First-principles data

WHfS₂Te₂ (space group P-3m1), -1.5% biaxial strain in the (0001) plane, other dimensions held | HSE06+D3(BJ) | computed VBM–CBM gap 0.00 eV
iron digermanide (space group Fm-3m) | DFT (r2SCAN) | Drude plasma energy ħΩ_p 3.42 eV | Fermi-surface rms average of vF 3.74 ×10⁵ m/s | ρ0 × λ 17.3 ×10⁻¹⁶ Ω m²
Li3Mg2UO6 (space group C2/m) | r2SCAN+U | CBM effective mass 12.00 m0
intermetallic CaPd₂Ga₃ (space group P6/mmm) | DFT (PBEsol) | E_f -0.67 eV per atom
CaBiSbO6 (space group P-31c), holes | r2SCAN + spin-orbit coupling (remark: The holes are so heavy that they may hop rather than move in bands, which the calculation assumes) | absolute Seebeck coefficient S(T = 600 K) at doping level N = 1e+18 cm⁻³ 831 uV/K | absolute Seebeck coefficient S(T = 600 K) at doping level N = 1e+19 cm⁻³ 633 uV/K | absolute Seebeck coefficient S(T = 600 K) at doping level N = 1e+20 cm⁻³ 435 uV/K | absolute Seebeck coefficient S(T = 600 K) at doping level N = 1e+21 cm⁻³ 241 uV/K
L12 ZrIr3 (space group Pm-3m), (110) surface, ending in ZrIr over 2 Ir and, on the other side, ending in 2 Ir over ZrIr | DFT (r2SCAN) | mean surface energy γ 2.89 J m⁻² | mean surface stress (fxx + fyy)/2 (tension positive) 2.1 N/m
Cu2In2TeS3 (space group C2) | DFT (r2SCAN) | elastic modulus c11 99.4 GPa | elastic modulus c12 55.3 GPa | elastic modulus c13 41.6 GPa | elastic modulus c22 87.4 GPa | elastic modulus c23 55.9 GPa | elastic modulus c33 99.4 GPa
monoclinic HfO2 (space group P21/c), C on O's site next to Ca on Hf's site | DFT (r2SCAN) | charge-state transition level (0/-) referenced to the VBM 2.67 eV | charge-state transition level (-/3-) referenced to the VBM 2.91 eV | charge-state transition level (3-/4-) referenced to the VBM 3.33 eV
GaN with an a-Ca₂Y₂O₅ overlayer | r2SCAN with hybrid band edges (remark: a learned potential made the glass; this method failed a lab check: barrier for electrons) | electron barrier from GaN into Ca₂Y₂O₅ 1.522 eV
scandium zirconium carbide ScZr₂C₂ (space group Immm) | DFT (r2SCAN) | per-atom electron population of the occupied Sc(3d) states 1.7 | barycentre of the filled part of the Sc 3d band referenced to the Fermi energy -1.99 eV | per-atom electron population of the occupied Zr(4d) states 2.8 | per-atom electron population of the occupied C(2p) states 3.4 | barycentre of the filled part of the C 2p band referenced to the Fermi energy -2.75 eV
BeSiO3 (space group R-3) | DFT (r2SCAN) | ρ_calc 3.54 g/cm³ | E_hull (compound itself excluded from the hull) 259 meV per atom | E_coh 6.15 eV per atom
lithium actinium iron oxide LiAc₂FeO₆ (space group Fm-3m) | r2SCAN+U | per-atom electron population of the occupied O(2p) states 4.8 | barycentre of the filled part of the O 2p band referenced to the valence band edge Ev -1.94 eV
bismuth tungsten oxide Bi₁₄WO₂₄ (space group I4/m) | DFT (r2SCAN) | Vzz(W) 123 ×10²¹ V/m² | asymmetry parameter of the electric field gradient at W 0.10
intermetallic ZrVBi (space group I4/mmm) | HSE12s | lowest optical phonon frequency at Γ (imaginary shown as negative) 66.29 1/cm
YScO₂(O₂) (space group Cm) | DFT (r2SCAN) | ferroelectric switching barrier (upper bound) 173 meV per atom | upper bound on the polar well depth 89.5 meV per atom | nonpolar reference energy per atom above the polar state 89.5 meV per atom
Li₂Ga₂Se₃Te (space group C2) | SCAN | computed smallest valence-to-conduction band gap at the same k-point 2.420 eV
PtAuAg2 (space group R-3m), 2 + 2 superlattice | DFT (PBEsol) | E_f -0.04 eV per atom
intermetallic RbPdTl (space group P2₁/m) | DFT (r2SCAN) | closest Pd–Tl contact distance 2.79 Å | closest Rb–Pd contact distance 3.37 Å
intermetallic Sr₂Ir₂Al₇Cd (space group P2/m) | DFT (r2SCAN) | ρ_calc 5.784 g/cm³ | mean nearest-neighbour distance 2.643 Å | lattice parameter a 7.386 Å | lattice parameter b 4.111 Å | unit-cell parameter c 8.162 Å | β (conventional cell) 94.21 °
strontium bismuth telluride Sr₉Bi₂Te₆ (space group P-4m2) | r2SCAN+rVV10 | E_f -1.73 eV per atom
Nb6CS2 (space group P21/c) | DFT (r2SCAN) | mean Bader charge on niobium atoms 0.84 e | mean Bader charge on carbon atoms -1.82 e | mean Bader charge on sulfur atoms -1.62 e
indium gallium phosphide InGa₂P₃ (space group Cc) | hybrid DFT (HSE06) | computed VBM–CBM gap 2.18 eV
intermetallic Sr₂NiRhGa₄ (space group Amm2) | DFT (r2SCAN) | Drude plasma energy ħΩ_p 4.08 eV | Fermi-surface rms average of vF 5.39 ×10⁵ m/s | ρ0 × λ 16.9 ×10⁻¹⁶ Ω m² | ωp,min 3.15 eV | ωp,max 4.89 eV | resistivity × MFP along the best axis 12.1 ×10⁻¹⁶ Ω m²
K3TaNb2(BO3)6 (space group P-1) | DFT (r2SCAN) | E_f -2.71 eV per atom
Tl₂P₂S₆ (space group Immm) | r2SCAN+rVV10 | r2SCAN phonon thermal conductivity in the a direction at room temperature from Boltzmann transport theory 0.53 W m-1 K-1 | b-axis κl at room temperature obtained by solving the BTE with the r²SCAN functional 0.37 W m-1 K-1 | lattice thermal conductivity κL in the c direction at room temperature from the phonon BTE with the r2SCAN functional 0.49 W m-1 K-1 | r2SCAN BTE mean free path Λ50 at 50% thermal conductivity accumulation at room temperature 4.9 nm | isotopically pure average lattice thermal conductivity at room temperature (r2SCAN, BTE) 0.47 W m-1 K-1 | 4-phonon to total scattering rate ratio for heat-carrying modes (phonon BTE, r2SCAN, 300 K) 33.3 %
lithium thallium sulfide LiTlS (space group P4/nmm), Cl at the S position (ClS) | r2SCAN+rVV10 with HSE06 band edges | charge-state transition level (+/0) referenced to the VBM 1.51 eV | charge-state transition level (+/0) under the CBM 0.00 eV
Ni2N (space group Pbcn) | SevenNet-0 (machine-learned potential) (remark: doubtful: it relaxed to a cell whose proportions differ from the given one's by over 8%) | E_f 0.09 eV per atom
barium iridium oxide BaIr₂O₆ (space group R3) | DFT (r2SCAN) | net magnetic moment μ 0.00 μ_B/atom
AcOAt (space group P4/nmm) | r2SCAN+rVV10 | Vzz(At) -2.65 ×10²¹ V/m² | asymmetry parameter of the electric field gradient at At 0.00
Ag(HF₂)₂ (space group Fddd) | r2SCAN+rVV10 | m*h,a 6.0 m0 | hole effective mass along c 17 m0 | hole eff. mass (b direction) 20 m0
C₇HClKNO₄ (space group P2₁/c) | r2SCAN+rVV10 | conduction-band density-of-states effective mass 6.4 m0 | effective conduction band density of states (300 K) 4.1e+20 per cm³ | spacing of the two lowest CBs 0.00 eV | valence-band hole effective mass 9.3 m0 | density of states effective mass of holes 8.9 m0 | Nv at room temperature 6.7e+20 per cm³
copper bismuth manganese selenide Cu₂BiMnSe₄ (space group I-42m), on the lattice of Cu2InMnSe4 | DFT-LDA | DOS within ~0.2 eV of EF 0.371 states/eV per atom | near-EF spin polarization 83.07 % | maximum site-projected spin moment 3.674 Bohr magnetons